1. SiGe in R-3m: GGA-PBE conventional cell volume (hexagonal axes) 265.1 Å³, number of atoms in the cell 12
2. Na2AuBi in Cmcm: r²SCAN cell volume V (16 atoms) 427.8 Å³
3. LiAgCdSiS$_{4}$ in I$\bar{4}$: r2SCAN+rVV10 cell volume V 342.9 Å³, number of formula units Z 2
4. gray elemental selenium: DFT-LDA (remark: doubtful: it relaxed to a cell whose proportions differ from the given one's by over 8%) volume of the unit cell (3 atoms) 68.52 Å³
5. α-trisilicon tetranitride in P31c: PET-MAD-S 1.6 (machine-learned potential) conventional cell volume 292.1 Å³, number of atoms in the cell 28, volume per atom 10.43 Å³
6. DyCoGa5 in P4/mmm: r²SCAN volume of the conventional unit cell 117.7 Å³, number of atoms in the cell 7
7. HfPdPtAl in F$\bar{4}$3m: r²SCAN unit cell volume 261.7 Å³, number of atoms in the cell 16, volume per atom 16.36 Å³
8. copper germanium telluride in Cmc2$_{1}$: MACE-MPA-0 (machine-learned potential) volume of the unit cell (Z = 4) 666.4 Å³, volume per atom 27.77 Å³
9. InGaPAs in Cm: SevenNet-l3i5 (machine-learned potential) cell volume 600.8 Å³, number of formula units Z 6, volume per atom 25.04 Å³
10. TaNbPd2 in P4/mmm: TPSS unit cell volume 64.28 Å³, number of atoms in the cell 4, volume per atom 16.07 Å³
11. Lu$_{4}$SeS$_{3}$ in Pm$\bar{3}$m: PET-MAD-S 1.6 (machine-learned potential) cell volume 160.4 Å³, number of formula units Z 1, volume per atom 20.05 Å³
12. Cs$_{4}$Ti$_{3}$S$_{14}$ in C2/c: r2SCAN+rVV10 unit cell volume 2250 Å³, number of formula units Z 4, volume per atom 26.78 Å³